DFT results

## Li$_3$Co$_2$H$_9$ [P6$_3$/mmc, #194]
r2SCAN results
atomic volume: 7.4 A^3/atom

## Cu$_3$AgHf$_2$S$_4$Se$_2$ [P1, #1]
r2SCAN results
atomic volume: 21.7 A^3/atom